Computed values

Compound & Symmetry & Case & Theory & Remark & Result \\
\hline
red HgI2 & - & (113) surface plane, outermost layer I, subsurface Hg, from the bulk band edges & r2SCAN+rVV10 & - & surface EA 4.94 eV \\
triclinic C10H7N3 & No. 2 & +2.4% equibiaxial strain in (010) & rVV10 & doubtful & conduction-band effective mass 7.82 m₀ \\
tetragonal MoIr2Cu & No. 123 & - & HSE06 & - & θD from elastic constants 397.0 K \\
monoclinic NaLi3Th2Se6 & No. 12 & - & r²SCAN & - & energy above the ground-state hull 43 meV per atom; cohesive energy per atom 4.44 eV per atom; mass density 5.46 g/cm3; heat of formation with spin-orbit effects included -1.699 eV per atom \\
orthorhombic Ag2PdBr2Cl2 & No. 64 & - & r2SCAN+rVV10 & - & energy separation between the two highest valence bands 0.00 eV \\
triclinic TaTeO5 & No. 1 & - & r²SCAN & signs depend on the cell's orientation & e31 0.38 C m⁻²; e32 1.15 C m⁻²; e33 0.09 C m⁻²; e34 -0.10 C m⁻²; e35 -0.11 C m⁻²; e36 -0.64 C m⁻² \\
orthorhombic Ni2PtSi & No. 69 & - & r²SCAN & - & CIE L* 82; redness (a*) 0.00; colour coordinate b* 5; chroma in the CIE L*a*b* colour space 5 \\
tetragonal Cs2TlVSe4 & No. 121 & -1.5% [110] uniaxial strain & HSE06 & without LO-TO splitting & highest optical phonon frequency at Γ 387 cm-1 \\
Cd5S2Se2Te & P-1 & - & HSEsol & - & D(E) averaged from about 0.4 eV below to about 0.4 eV above EF 0.061 states/eV per atom \\
hexagonal Ca3BiN & No. 194 & - & HSE06 & - & calculated direct band gap 1.25 eV \\
tetragonal HfZr2AgN & No. 123 & - & r²SCAN & - & DOS at EF with SOC 0.47 per eV per atom \\
orthorhombic AtBr2Cl & No. 36 & - & rVV10 & doubtful: it relaxed to a cell whose proportions differ from the given one's by over 8% & E_f -0.50 eV per atom \\
tetragonal MgAg4Zn4 & No. 139 & - & r²SCAN & - & average Mg Bader charge 1.59 e; average Ag Bader charge -0.46 e; average Zn Bader charge 0.07 e \\
tetragonal Sr2Rh3PdAs4 & No. 115 & - & r²SCAN & - & volume 19.1 Å³ per atom \\
tetragonal MgIr4Ge6 & No. 121 & - & r²SCAN & - & D(EF) 0.13 per eV per atom \\
amorphous Fe82P18 & - & - & r²SCAN & a learned potential made the glass; some cells are partly ordered & ρ 7.17 g/cm3 \\
hexagonal W5N6 & No. 193 & - & r²SCAN & - & F_vib(50 K) 77 meV per atom; F_vib(100 K) 76 meV per atom; F_vib(200 K) 69 meV per atom; F_vib(298 K) 55 meV per atom; F_vib(600 K) -20 meV per atom; F_vib(1000 K) -173 meV per atom \\
tetragonal spinel CuCr2O4 & - & ion: O, by: vacancy, directions: 3 & a search for hops corrected in HSE06 (with a learned potential, which alone relaxed some or all structures) & - & HSE06 hybrid-functional 3D percolation barrier for oxygen vacancy hopping 1.52 eV \\
hexagonal LaIrZn & No. 187 & +0.8% [1-100] uniaxial strain & rev-vdW-DF2 & - & D(E) averaged from about 0.2 eV below to about 0.2 eV above EF 0.495 states/eV per atom; ⟨vF⟩ 4.165 10⁵ m/s; strain-induced change in total energy 0.098 meV per atom; uniaxial stress (tension positive) 0.109 GPa \\
orthorhombic BiCuSnS4 & No. 74 & electron carriers & r2SCAN + SOC & The undoped crystal's own electrons and holes change the coefficient by 10 μV/K or more up to 10¹⁹ per cm³ at 300 K, up to 10²⁰ at 600 K and up to 10²⁰ at 900 K, and the second set's often at heavier doping and lower temperature too. Those values hang on the overlap, and on giving electrons and holes the same relaxation time. r2SCAN can close a real gap. HSE06 gives these bands a gap of 0.29 eV & peak relaxation-time-normalized power factor at 900 K with S at least 100 μV K⁻¹ in absolute value 20 ×10¹⁰ W/(m K² s) \\
hexagonal CuF3 & No. 182 & - & r²SCAN & - & dNN(Cu–F) 1.89 Å \\
orthorhombic Zr2AgAl & No. 65 & - & HSE03 & - & volume 19.4 Å³ per atom \\
hexagonal ZnMoN2 & No. 194 & -0.75% equibiaxial strain in (10-10) & HSE12s & - & calculated minimum direct band gap 2.444 eV \\
tetragonal La2Au4AlSi3 & No. 115 & - & r²SCAN & - & E_f -0.74 eV per atom \\
CaGe2O5 & Pbca & - & r²SCAN & - & incompressibility 127 GPa \\
KBaRhO3 & C2/m & - & HSE06 & - & calculated energy band gap 1.97 eV \\
monoclinic SrCuInSe3 & No. 11 & - & r2SCAN+rVV10 & - & volume 24.2 Å³ per atom \\
monoclinic ZrV2Te4 & No. 12 & - & PET-OMat-S (machine-learned potential) & not the ground state & E_f -0.51 eV per atom \\
cubic CuSnBi & No. 216 & 4.5 GPa & PBEsol+D3(BJ) & - & softest optical mode frequency at q = 0 (negative if unstable) 112.8 cm-1 \\
monoclinic Na2AuF8 & No. 12 & - & r²SCAN & - & total spin magnetic moment with spin-orbit coupling 1.00 μB per formula unit \\
orthorhombic In5GaP5Sb & No. 25 & - & PBE0-1/3 & - & calculated minimum direct band gap 1.886 eV \\
monoclinic W2O3I4 & No. 10 & - & r2SCAN+U+rVV10 & - & size of the spin moment per tungsten atom with spin-orbit interaction included 0.41 Bohr magnetons \\